Calculated properties

Within r2SCAN meta-GGA, RhAgBaF6 in #149 is found to have an average Bader charge of Ag of 0.78 e, an average Bader charge of Ba of 1.77 e, an average Bader charge of Rh of 1.68 e and an average Bader charge of F of -0.70 e. PaCs3Se3 in #12 was studied in r2SCAN+rVV10, where its average Bader charge of Cs equals 0.77 e, its average Bader charge of Pa equals 1.45 e and its average Bader charge of Se equals -1.26 e. Within r2SCAN meta-GGA, AgCaSr4 in #15 is found to have an average Bader charge of Sr of 0.82 e, an average Bader charge of Ca of -1.40 e and an average Bader charge of Ag of -1.87 e. Within r2SCAN meta-GGA, CoCsIO6 in #149 is found to have an average Bader charge of Cs of 0.93 e, an average Bader charge of Co of 1.67 e, an average Bader charge of I of 3.54 e and an average Bader charge of O of -1.02 e. SnAg2Te2S in #36 was studied in r2SCAN+rVV10, where its average Bader charge of Ag equals 0.22 e, its average Bader charge of Sn equals 1.10 e, its average Bader charge of Te equals -0.35 e and its average Bader charge of S equals -0.84 e. Within r2SCAN meta-GGA, Na4Ge2S5 in #2 is found to have an average Bader charge of Na of 0.87 e, an average Bader charge of Ge of 1.07 e and an average Bader charge of S of -1.12 e. Ni6ScB4 in #121 was studied in r2SCAN meta-GGA, where its average Bader charge of Sc equals 1.60 e, its average Bader charge of Ni equals -0.04 e and its average Bader charge of B equals -0.34 e. Hf11N12 in P-1 was studied in r2SCAN meta-GGA, where its average Bader charge of Hf equals 2.12 e and its average Bader charge of N equals -1.94 e. Within r2SCAN meta-GGA, BaEuCu2S2F2 in P4mm is found to have an average Bader charge of Ba of 1.56 e, an average Bader charge of Eu of 1.60 e, an average Bader charge of Cu of 0.42 e, an average Bader charge of S of -1.16 e and an average Bader charge of F of -0.84 e. Within r2SCAN meta-GGA, Sn3Ga2Mg4 in #2 is found to have an average Bader charge of Mg of 1.51 e, an average Bader charge of Ga of -1.05 e and an average Bader charge of Sn of -1.32 e. GdKFr2I6 in #225 was studied in r2SCAN+rVV10, where its average Bader charge of Fr equals 0.88 e, its average Bader charge of K equals 0.80 e, its average Bader charge of Gd equals 1.88 e and its average Bader charge of I equals -0.74 e. RbLiCmO3 in #63 was studied in r2SCAN meta-GGA, where its average Bader charge of Rb equals 0.84 e, its average Bader charge of Li equals 0.87 e, its average Bader charge of Cm equals 2.19 e and its average Bader charge of O equals -1.30 e. Within r2SCAN+rVV10, KNa2BiI6 in C2 is found to have an average Bader charge of K of 0.81 e, an average Bader charge of Na of 0.87 e, an average Bader charge of Bi of 1.21 e and an average Bader charge of I of -0.63 e. BiBaO2F in #11 was studied in r2SCAN meta-GGA, where its average Bader charge of Ba equals 1.65 e, its average Bader charge of Bi equals 1.80 e, its average Bader charge of O equals -1.29 e and its average Bader charge of F equals -0.87 e. Within r2SCAN+rVV10, Sc4GeTe4 in C2/m is found to have an average Bader charge of Sc of 1.64 e, an average Bader charge of Ge of -1.90 e and an average Bader charge of Te of -1.17 e. Within r2SCAN meta-GGA, Cu2Ni7La3 in #166 is found to have an average Bader charge of La of 1.24 e, an average Bader charge of Ni of -0.47 e and an average Bader charge of Cu of -0.23 e.